BaBrO2(ClO2) in Cm
functional: r2SCAN meta-GGA
unit-cell volume (14 atoms): 250.5 Å³

Al2MgSiN4 in Pmn21, orthorhombic
functional: HSE06 hybrid DFT
volume of the unit cell: 167.5 Å³
number of formula units Z: 2

Ti2CrPt in P4/mmm
functional: r2SCAN meta-GGA
conventional cell volume: 58.84 Å³
number of atoms in the cell: 4

InNi2Zr2 in P4/mbm, tetragonal
functional: GGA-PBE
unit-cell volume (10 atoms): 174.3 Å³
volume per atom: 17.43 Å³

AlCuNi in F-43m, cubic
functional: PET-OMat-S (machine-learned potential)
unit cell volume: 171.0 Å³
number of atoms in the cell: 12

Pd5FeCo2 in I4/mmm, tetragonal
functional: HSEsol
unit cell volume: 221.2 Å³
number of formula units Z: 2

PbV(PO4)2 in C2/m
functional: r2SCAN+U
unit cell volume: 309.1 Å³
number of formula units Z: 2

Zn3Pt2Nb in P4/mmm, tetragonal
functional: GGA-PBEsol
volume of the conventional unit cell (Z = 1): 87.01 Å³

Ga2IBr in C2/m, monoclinic
functional: rev-vdW-DF2
conventional cell volume: 558.0 Å³
number of atoms in the cell: 16

NdCu3Fe4O12 in Im-3
functional: r2SCAN+U
cell volume (Z = 2): 406.0 Å³

AlHfAu2 in Fm-3m, cubic
functional: GGA-PBE
cell volume V: 289.8 Å³
number of atoms in the cell: 16

AlGdO2 in Pmn21, orthorhombic
functional: r2SCAN meta-GGA
unit cell volume (80 atoms): 1014 Å³

tetragonal La4310
functional: MACE-MPA-0 (machine-learned potential)
volume of the unit cell: 422.6 Å³
number of formula units Z: 2

NiSiF6 in R-3
functional: r2SCAN+U
cell volume V (hexagonal axes): 259.0 Å³
number of formula units Z: 3
volume per atom: 10.79 Å³

Ru2B3 in P63/mmc, hexagonal
functional: DFT-LDA
cell volume (10 atoms): 90.45 Å³
volume per atom: 9.045 Å³

Sn2Ge3Se2Te3 in C2/m, monoclinic
functional: GGA-PBEsol
unit cell volume (20 atoms): 518.9 Å³